Crystal	Symmetry	Theory	Result
stannite Cu2CdSiTe4	-	r²SCAN+D3(BJ)	conventional cell volume (16 atoms) 438.4 Å³
Ti2Ni3Sn2	P-4m2, tetragonal	PBE	conventional cell volume 110.5 Å³; number of formula units Z 1; volume per atom 15.79 Å³
In2Ga9Al	P4/mmm, tetragonal	r2SCAN	conventional cell volume (12 atoms) 234.2 Å³
Gd2Ge2WSiO12	C2	PBE+U	conventional cell volume (Z = 2) 432.7 Å³; volume per atom 12.02 Å³